DFT results

According to r2SCAN+rVV10, BiSnSe (P3m1) has a Bader volume averaged over Bi sites of 33.4 Å³, a Bader volume averaged over Sn sites of 25.5 Å³ and a Bader volume averaged over Se sites of 31.6 Å³. According to r2SCAN, Ti (Fmmm) has a Bader volume averaged over Ti sites of 17.6 Å³. According to r2SCAN, Y₃NiPt₂Pb₃ (P6̄2m) has a Bader volume averaged over Y sites of 15.5 Å³, a Bader volume averaged over Ni sites of 16.0 Å³, a Bader volume averaged over Pt sites of 28.5 Å³ and a Bader volume averaged over Pb sites of 26.0 Å³. At the r2SCAN+rVV10 level, C13H18N2O5 (P-1) shows a Bader volume averaged over C sites of 8.0 Å³, a Bader volume averaged over H sites of 5.3 Å³, a Bader volume averaged over O sites of 17.0 Å³ and a Bader volume averaged over N sites of 15.4 Å³. According to r2SCAN+rVV10, W₃MoTe₂Se₄S₂ (P3m1) has a Bader volume averaged over W sites of 14.8 Å³, a Bader volume averaged over Mo sites of 13.2 Å³, a Bader volume averaged over Te sites of 27.2 Å³, a Bader volume averaged over Se sites of 24.1 Å³ and a Bader volume averaged over S sites of 22.4 Å³. At the r2SCAN level, ZrCo4Rh (F-43m) shows a Bader volume averaged over Zr sites of 12.5 Å³, a Bader volume averaged over Co sites of 11.9 Å³ and a Bader volume averaged over Rh sites of 17.6 Å³. According to r2SCAN+U, AcCrO3 (Pm-3m) has a Bader volume averaged over Cr sites of 7.2 Å³, a Bader volume averaged over Ac sites of 19.6 Å³ and a Bader volume averaged over O sites of 11.4 Å³. At the r2SCAN level, Hf₂Zn₂Al (P4/mbm) shows a Bader volume averaged over Hf sites of 16.2 Å³, a Bader volume averaged over Zn sites of 20.4 Å³ and a Bader volume averaged over Al sites of 14.4 Å³. At the r2SCAN level, La2Rh2Ag (Immm) shows a Bader volume averaged over La sites of 21.9 Å³, a Bader volume averaged over Rh sites of 23.1 Å³ and a Bader volume averaged over Ag sites of 22.2 Å³. According to r2SCAN, Cs2AgAu (Amm2) has a Bader volume averaged over Cs sites of 43.2 Å³, a Bader volume averaged over Ag sites of 38.9 Å³ and a Bader volume averaged over Au sites of 42.4 Å³. At the r2SCAN+rVV10 level, Na₄SeS (I4₁/amd) shows a Bader volume averaged over Na sites of 10.3 Å³, a Bader volume averaged over Se sites of 54.2 Å³ and a Bader volume averaged over S sites of 49.0 Å³. According to r2SCAN, PdRuO₄ (Cmmm) has a Bader volume averaged over Pd sites of 11.0 Å³, a Bader volume averaged over Ru sites of 10.4 Å³ and a Bader volume averaged over O sites of 10.6 Å³.